* rhombohedral LiAlP2S6 (space group R3): HSE06+D3 conventional cell volume (hexagonal axes) 554.7 Å³, number of formula units Z 3
* monoclinic BiV2O4 (space group Cc): r2SCAN cell volume V 855.1 Å³, number of atoms in the cell 56
* In2GaP3 (space group P3m1): GFN1-xTB (tight binding) unit-cell volume 149.2 Å³, number of atoms in the cell 6, volume per atom 24.87 Å³
* Cu2MgGeSe4 (space group I-42m): PBEsol conventional cell volume 356.3 Å³, number of atoms in the cell 16, volume per atom 22.27 Å³
* Y2BiC2 (space group I4/mmm): HSE06 unit cell volume 204.9 Å³, number of atoms in the cell 10
* orthorhombic CuSeS (space group Pca2_1): WC volume of the unit cell (12 atoms) 205.3 Å³
* ZrSe3 (space group Cmcm): r2SCAN+D3(BJ) unit-cell volume (16 atoms) 389.6 Å³
* orthorhombic GaAl3AsP2Sb (space group Amm2): LAK (remark: doubtful: the cell isn't fully relaxed) unit cell volume 381.5 Å³, number of formula units Z 2
* orthorhombic Rb2AgBi (space group Cmcm): r2SCAN+rVV10 cell volume (Z = 4) 615.0 Å³, volume per atom 38.44 Å³
* orthorhombic Hf2AlSiGe (space group Imm2): PET-OMat-S (machine-learned potential) conventional cell volume 174.1 Å³, number of formula units Z 2
* orthorhombic Li2SnGeTe4 (space group Fmm2): HSE06 unit cell volume (32 atoms) 1014 Å³, volume per atom 31.68 Å³
* rhombohedral C3H12GaN (space group R3m): LDA cell volume V (hexagonal axes, Z = 3) 417.6 Å³, volume per atom 8.188 Å³